When ordered Cs1.5Rb0.5PdH4 (P-4) is calculated with MACE-MPA-0 (machine-learned potential), the conventional cell volume is 335.0 Å³ and the number of atoms in the cell is 14. When Nb2WV3C3 (R3) is calculated with vdW-DF-cx, the conventional cell volume (hexagonal axes, Z = 3) is 326.4 Å³ and the volume per atom is 12.09 Å³. We ran PET-OMat-S (machine-learned potential) on Ta3NbV6Al2 (R3m) and found that its conventional cell volume (hexagonal axes) is 550.7 Å³, its number of formula units Z is 3 and its volume per atom is 15.30 Å³. We ran HISS on Cu3Au5In (Imm2) and found that its conventional cell volume is 290.9 Å³ and its number of atoms in the cell is 18.